First-principles data

tetragonal PtNiAl$_2$ (P4/mmm) | PBEsol+DMFT | Sommerfeld parameter γ 3.688 mJ/(mol K²)
tetragonal Ba$_2$MoO$_4$ (I4/mmm) | PBEsol+DMFT | Sommerfeld parameter γ 15.260 mJ/(mol K²)
rhombohedral MoPd$_4$ (R-3m) | PBEsol+DMFT | Sommerfeld parameter γ 15.250 mJ/(mol K²)
tetragonal TiNi$_2$P$_2$ (I4/mmm) | PBEsol+DMFT | Sommerfeld parameter γ 4.965 mJ/(mol K²)
RuIr2Co (P4/mmm), (110) surface, 5.7 Å film | PBEsol+DMFT | Sommerfeld parameter γ 21.100 mJ/(mol K²)
Zr3Mo3Ge2Si (P-62m) | PBEsol+DMFT | Sommerfeld parameter γ 31.221 mJ/(mol K²)
rhombohedral Co$_3$Ni$_2$ (R-3m) | PBEsol+DMFT | Sommerfeld parameter γ 61.10 mJ/(mol K²)
tetragonal Ta$_5$W$_4$Co (P4/mmm) | PBEsol+DMFT | Sommerfeld parameter γ 16.17 mJ/(mol K²)
Co9B2Ge4 (I-42m), +1.5% uniaxial strain along [001] | PBEsol+DMFT | Sommerfeld parameter γ 60.86 mJ/(mol K²)
trigonal TaTiSiC$_3$ (P3m1) | PBEsol+DMFT | Sommerfeld parameter γ 5.946 mJ/(mol K²)
tetragonal LaRhAsO (P4/nmm), (1 0 0) surface plane, film thickness 4.1 Å | PBEsol+DMFT | Sommerfeld parameter γ 16.912 mJ/(mol K²)
V2Se (P4/nmm), +2.4% uniaxial strain along [001], other dimensions held | PBEsol+DMFT | Sommerfeld parameter γ 8.688 mJ/(mol K²)